Computed values

compound	space group	theory	result
Al2SbP	I-42d	DFT-r2SCAN	static dielectric constant for point-charge screening 10.9
InTi₃N	C2/m	DFT-r2SCAN	Im ε_inter at ħω = 3 eV 12; Im ε_inter at ħω = 5 eV 9.9